Calculated properties

DFT (PBEsol) predicts that Ca₄BiTe₂Br (space group I4/mmm, No. 139) (at a pressure of 1.5 GPa) has a frequency of the lowest Γ-point optical mode (negative values denote imaginary frequencies) of 48.51 cm-1.
DFT (r2SCAN) gives V₇Cr (space group I4/mmm, No. 139) ((001) plane strained biaxially by -1.5%) a frequency of the lowest Γ-point optical mode (negative values denote imaginary frequencies) of 150.3 cm-1.
DFT (PBEsol) predicts that silver arsenate (space group P-43n, No. 218) ((001) plane strained biaxially by +1%) has a frequency of the lowest Γ-point optical mode (negative values denote imaginary frequencies) of -40.73 cm-1.
MACE-MPA-0 (machine-learned potential) predicts that Fe₂InB₂ (space group Cmmm, No. 65) (at the lattice parameters of Fe₂AlB₂) has a frequency of the lowest Γ-point optical mode (negative values denote imaginary frequencies) of 173.9 cm-1.
DFT (PBEsol) gives LiBa4CuC2O10 (space group I-42m) (+0.75% uniaxial strain along [100]) a frequency of the lowest Γ-point optical mode (negative values denote imaginary frequencies) of 56.59 cm-1.
PET-OMAD-S (machine-learned potential) predicts that BaCdAgGe2 (space group I-4m2) has a frequency of the lowest Γ-point optical mode (negative values denote imaginary frequencies) of 40.87 cm-1.
DFT (r2SCAN) gives Li₂CdSnBr₆ (space group R3, No. 146) ((10-10) plane strained biaxially by +0.75%) a frequency of the lowest Γ-point optical mode (negative values denote imaginary frequencies) of 48.88 cm-1.
hybrid DFT (HSE06) gives K2CaCl4 (space group C2/m) a frequency of the lowest Γ-point optical mode (negative values denote imaginary frequencies) of 66.27 cm-1.
HSEsol gives LaAg₂Al₂ (space group I4/mmm, No. 139) (at a pressure of 6 GPa) a frequency of the lowest Γ-point optical mode (negative values denote imaginary frequencies) of 64.99 cm-1.
hybrid DFT (HSE06) predicts that V2MoCr (space group Fm-3m) (+0.75% uniaxial strain along [110]) has a frequency of the lowest Γ-point optical mode (negative values denote imaginary frequencies) of 245.0 cm-1.
DFT (PBEsol) predicts that Si3C (space group P-3m1) has a frequency of the lowest Γ-point optical mode (negative values denote imaginary frequencies) of 90.91 cm-1.
HSE06+D3(BJ) predicts that As2Se3 (space group C2/m) (+3% uniaxial strain along [100]) has a frequency of the lowest Γ-point optical mode (negative values denote imaginary frequencies) of 52.67 cm-1.